DFT results

[r2SCAN+rVV10] LaTiSb₂ (P4/nmm): zz component of the La electric-field-gradient tensor in its principal axis system = -5.34 ×10²¹ V/m², EFG asymmetry parameter η at the La site = 0.00, magnitude of the La quadrupole coupling constant = 26.6 MHz, highest nuclear quadrupole resonance frequency of lanthanum = 5.70 MHz, zz component of the Ti electric-field-gradient tensor in its principal axis system = 0.07 ×10²¹ V/m², EFG asymmetry parameter η at the Ti site = 0.00